Simulation summary

Task: estimate the r²SCAN+rVV10 result for CdTe (Pm-3n).
Answer: magnetic moment 0.00 μB/formula unit

Task: estimate the r²SCANh result for Cu2InBSe4 (I-42m).
Answer: magnetic moment 0.00 μB/formula unit

Task: estimate the r²SCAN result for Hg2As3Cl (C2/c).
Answer: magnetic moment 0.00 μB/formula unit

Task: estimate the r²SCAN result for CaCe3Se4 (Cmmm) (remark: another spin order may be lower).
Answer: magnetic moment 4.07 μB/formula unit

Q: What does r²SCAN give for BaCu2Ge (Pmmn)?
A: The magnetic moment is 0.00 μB/formula unit.

Q: What does r²SCAN give for MnPt5Zn2 (I4/mmm)?
A: The magnetic moment is 0.00 μB/formula unit.

Q: What does r²SCAN give for Ti2RhGa (F-43m)?
A: The magnetic moment is 2.05 μB/formula unit.

Task: estimate the r²SCAN result for Sc2MgTiB4N2 (R3m).
Answer: magnetic moment 0.00 μB/formula unit

Task: estimate the r²SCAN+rVV10 result for Rb7TlGe7SiTe12 (R3).
Answer: magnetic moment 0.00 μB/formula unit

Q: What does HSE06 give for CdSbP (P41)?
A: The magnetic moment is 0.00 μB/formula unit.

Q: What does r²SCAN give for Ti3N4 (I4/mmm)?
A: The magnetic moment is 0.00 μB/formula unit.

Q: What does PBE give for Fe5NiTe6 (P-3m1) (remark: another spin order may be lower)?
A: The magnetic moment is 9.66 μB/formula unit.

Q: What does r²SCANh give for Sr23CuW7ReO48 (P1)?
A: The magnetic moment is 0.00 μB/formula unit.

Task: estimate the r²SCAN result for Li3BiF6 (Pmn2_1).
Answer: magnetic moment 0.00 μB/formula unit

Task: estimate the r²SCAN result for Co3Pt7Ga2 (Immm).
Answer: magnetic moment 7.49 μB/formula unit

Q: What does r²SCAN+U give for Ni3PoO6 (R3)?
A: The magnetic moment is 2.0 μB/formula unit.

Q: What does r²SCAN+rVV10 give for Al8O7Cl8 (P-1)?
A: The magnetic moment is 0.00 μB/formula unit.

Task: estimate the PBE+U result for KPtCoF5 (Imma).
Answer: magnetic moment 0.00 μB/formula unit

Q: What does r²SCAN give for Sc3In2N5 (Pm)?
A: The magnetic moment is 0.00 μB/formula unit.

Task: estimate the LDA result for VIr4Fe3 (I4/mmm) (remark: not the ground state).
Answer: magnetic moment 7.01 μB/formula unit

Q: What does r²SCAN give for K4MnSi2O7 (P-1) (remark: another spin order may be lower)?
A: The magnetic moment is 5.00 μB/formula unit.

Task: estimate the PBEsol result for GdNi2Al5 (Immm) (remark: another spin order may be lower).
Answer: magnetic moment 7.04 μB/formula unit

Q: What does r²SCAN give for EuIrSi3 (I4mm)?
A: The magnetic moment is 0.00 μB/formula unit.

Task: estimate the LDA result for SnCu3O4 (Pc) (remark: another spin order may be lower).
Answer: magnetic moment 0.62 μB/formula unit